First-principles data

Q: What does r²SCAN+rVV10 with HSE06 band edges give for a tellurium-on-cadmium antisite defect (Te_Cd) in MgCdTe₂ (#156) (in the growth that favours it most)?
A: The formation energy for EF in the middle of the band gap is 1.69 eV.

Task: estimate the r²SCAN+rVV10 with HSE06 band edges result for cadmium-site thulium (Tm_Cd) in Ag₂CdSiTeSe₃ (#8) (in the growth that favours it most).
Answer: formation energy for EF in the middle of the band gap 1.41 eV